DFT results

Formula	Symmetry	Functional	Result
hexagonal La₃TiBi₅	P6₃/mcm	r2SCAN+rVV10	V_zz(La) 2.59 ×10²¹ V/m²; EFG asymmetry (La) 0.95; La quadrupolar coupling magnitude 12.9 MHz; max. NQR freq. (La) 2.49 MHz; V_zz(Ti) -3.47 ×10²¹ V/m²; EFG asymmetry (Ti) 0.00
monoclinic Cs₂WO₄	C2/m	r²SCAN	V_zz(W) 4.87 ×10²¹ V/m²; EFG asymmetry (W) 0.98
orthorhombic Zr₆NbZn₅	Immm	r²SCAN	V_zz(Nb) 0.86 ×10²¹ V/m²; EFG asymmetry (Nb) 0.31; Nb quadrupolar coupling magnitude 6.66 MHz; max. NQR freq. (Nb) 1.10 MHz
monoclinic Tl₂PbNpS₄	P2/m	r2SCAN+rVV10	V_zz(Pb) 4.64 ×10²¹ V/m²; EFG asymmetry (Pb) 0.09
AgCuCdSnSe4	I-4	r2SCAN+rVV10	V_zz(Ag) -3.47 ×10²¹ V/m²; EFG asymmetry (Ag) 0.00; V_zz(Cu) 2.42 ×10²¹ V/m²; EFG asymmetry (Cu) 0.00; Cu quadrupolar coupling magnitude 12.9 MHz; max. NQR freq. (Cu) 6.44 MHz
monoclinic Li₆AlSb₃	P2₁/m	r²SCAN	V_zz(Al) 5.20 ×10²¹ V/m²; EFG asymmetry (Al) 0.14; Al quadrupolar coupling magnitude 18.4 MHz; max. NQR freq. (Al) 5.51 MHz
monoclinic K₄MgZnSn₂	C2/m	r²SCAN	V_zz(Sn) 2.04 ×10²¹ V/m²; EFG asymmetry (Sn) 0.06
orthorhombic MnTiSb₂O₈	Cmmm	r2SCAN+U	V_zz(Mn) 1.97 ×10²¹ V/m²; EFG asymmetry (Mn) 1; Mn quadrupolar coupling magnitude 15.7 MHz; max. NQR freq. (Mn) 4.15 MHz; V_zz(Ti) 6.45 ×10²¹ V/m²; EFG asymmetry (Ti) 0.06
triclinic CoTi(PO₄)₂	P1̄	r2SCAN+U	V_zz(Co) 9.34 ×10²¹ V/m²; EFG asymmetry (Co) 0.36; Co quadrupolar coupling magnitude 94.9 MHz; max. NQR freq. (Co) 20.1 MHz; V_zz(Ti) 5.57 ×10²¹ V/m²; EFG asymmetry (Ti) 0.74
rhombohedral Ag₃Bi₃SnS₈	R3̄m	r²SCAN	V_zz(Sn) -0.38 ×10²¹ V/m²; EFG asymmetry (Sn) 0.00
triclinic C₂₀H₂₄Cd₂Cl₄N₂O₄	P1̄	r2SCAN+rVV10	V_zz(N) 2.46 ×10²¹ V/m²; EFG asymmetry (N) 0.94; N quadrupolar coupling magnitude 1.22 MHz; max. NQR freq. (N) 1.20 MHz
GdBr3·6H2O	P2/c	r2SCAN+rVV10	V_zz(Gd) -11.8 ×10²¹ V/m²; EFG asymmetry (Gd) 0.62; Gd quadrupolar coupling magnitude 361 MHz; max. NQR freq. (Gd) 192 MHz
tetragonal CeYZn₂As₂O₂	P4mm	r²SCAN	V_zz(Y) 9.41 ×10²¹ V/m²; V_zz(Zn) -0.86 ×10²¹ V/m²; Zn quadrupolar coupling magnitude 2.53 MHz; max. NQR freq. (Zn) 0.724 MHz
monoclinic PbFeO₄	P2/c	r2SCAN+U	V_zz(Pb) 17.2 ×10²¹ V/m²; EFG asymmetry (Pb) 0.73; V_zz(Fe) 2.35 ×10²¹ V/m²; EFG asymmetry (Fe) 0.55
monoclinic Sr₄PdBi₂Sb₂	C2/m	r2SCAN+rVV10	V_zz(Sb) 14.3 ×10²¹ V/m²; EFG asymmetry (Sb) 0.32; Sb quadrupolar coupling magnitude 188 MHz; max. NQR freq. (Sb) 55.3 MHz
C8H20Cl4MoO2	P21/c	r2SCAN+rVV10	V_zz(Mo) -14.5 ×10²¹ V/m²; EFG asymmetry (Mo) 0.46; Mo quadrupolar coupling magnitude 7.72 MHz; max. NQR freq. (Mo) 2.23 MHz; V_zz(O) -16.7 ×10²¹ V/m²; EFG asymmetry (O) 0.61
tetragonal Pb₂Cu(OH)₂Br₃	I4₁/acd	r2SCAN+rVV10	V_zz(Pb) -25.3 ×10²¹ V/m²; EFG asymmetry (Pb) 0.11; V_zz(Cu) -1.74 ×10²¹ V/m²; EFG asymmetry (Cu) 0.49; Cu quadrupolar coupling magnitude 9.24 MHz; max. NQR freq. (Cu) 4.80 MHz
SnB2S4	P21/c	r²SCAN	V_zz(Sn) 9.22 ×10²¹ V/m²; EFG asymmetry (Sn) 0.66
tetragonal TlGaTe₂	I4/mcm	r2SCAN+rVV10	V_zz(Te) -27.8 ×10²¹ V/m²; EFG asymmetry (Te) 0.70
rhombohedral ZrTaMn₄	R3m	r²SCAN	V_zz(Zr) -1.95 ×10²¹ V/m²; EFG asymmetry (Zr) 0.00; Zr quadrupolar coupling magnitude 8.31 MHz; max. NQR freq. (Zr) 2.49 MHz; V_zz(Ta) -4.77 ×10²¹ V/m²; EFG asymmetry (Ta) 0.00
orthorhombic Hg₃Tl₂S₂	Cmmm	r2SCAN+rVV10	V_zz(S) 13.2 ×10²¹ V/m²; EFG asymmetry (S) 0.08; S quadrupolar coupling magnitude 22.1 MHz; max. NQR freq. (S) 11.1 MHz
Cu3Au4Zn2	C2/m	r²SCAN	V_zz(Zn) 2.10 ×10²¹ V/m²; EFG asymmetry (Zn) 0.20; Zn quadrupolar coupling magnitude 6.19 MHz; max. NQR freq. (Zn) 1.84 MHz
Lu2MnSe4	Fd-3m	r2SCAN+rVV10	V_zz(Lu) 2.11 ×10²¹ V/m²; EFG asymmetry (Lu) 0.01; Lu quadrupolar coupling magnitude 178 MHz; max. NQR freq. (Lu) 38.1 MHz; V_zz(Mn) 0.007 ×10²¹ V/m²; EFG asymmetry (Mn) 0.36
orthorhombic Sr₂Ag₃Al₅	Ibam	r²SCAN	V_zz(Sr) 2.44 ×10²¹ V/m²; EFG asymmetry (Sr) 0.02; Sr quadrupolar coupling magnitude 18.0 MHz; max. NQR freq. (Sr) 3.00 MHz
orthorhombic Sc₅Se₄S	Immm	r²SCAN	V_zz(S) 1.36 ×10²¹ V/m²; EFG asymmetry (S) 0.78; S quadrupolar coupling magnitude 2.28 MHz; max. NQR freq. (S) 1.25 MHz
high carnegieite (NaAlSiO₄)	-	r²SCAN	V_zz(Na) 2.45 ×10²¹ V/m²; EFG asymmetry (Na) 0.00; Na quadrupolar coupling magnitude 6.16 MHz; max. NQR freq. (Na) 3.08 MHz; V_zz(Al) -0.48 ×10²¹ V/m²; EFG asymmetry (Al) 0.00
tetragonal CsLi₂TeI	I4mm	r2SCAN+rVV10	V_zz(Cs) 0.029 ×10²¹ V/m²; EFG asymmetry (Cs) 0.00; Cs quadrupolar coupling magnitude 0.0024 MHz; max. NQR freq. (Cs) 0.0005 MHz; V_zz(Li) -0.163 ×10²¹ V/m²; EFG asymmetry (Li) 0.47
hexagonal Hf₃Ru₃GeSi₂	P6̄2m	r²SCAN	V_zz(Hf) -6.14 ×10²¹ V/m²; EFG asymmetry (Hf) 0.41; Hf quadrupolar coupling magnitude 501 MHz; max. NQR freq. (Hf) 105 MHz; V_zz(Ru) 3.82 ×10²¹ V/m²; EFG asymmetry (Ru) 0.16
monoclinic Ca₂Y₃Pt₂	C2/m	r²SCAN	V_zz(Ca) 2.65 ×10²¹ V/m²; EFG asymmetry (Ca) 0.22; Ca quadrupolar coupling magnitude 2.61 MHz; max. NQR freq. (Ca) 0.557 MHz
monoclinic LiBH₄·H₂O	P2₁/c	r2SCAN+rVV10	V_zz(Li) 0.102 ×10²¹ V/m²; EFG asymmetry (Li) 0.28; Li quadrupolar coupling magnitude 0.098 MHz; max. NQR freq. (Li) 0.050 MHz; V_zz(B) 0.187 ×10²¹ V/m²; EFG asymmetry (B) 0.70
tetragonal Mn₂Pt₃Zn	P4/mmm	r²SCAN	V_zz(Mn) -1.92 ×10²¹ V/m²; EFG asymmetry (Mn) 0.00; Mn quadrupolar coupling magnitude 15.3 MHz; max. NQR freq. (Mn) 4.59 MHz; V_zz(Zn) -2.24 ×10²¹ V/m²; EFG asymmetry (Zn) 0.00
Ho3Au3Sb4	I-43d	r²SCAN	V_zz(Sb) -23.1 ×10²¹ V/m²; EFG asymmetry (Sb) 0.00; Sb quadrupolar coupling magnitude 303 MHz; max. NQR freq. (Sb) 90.9 MHz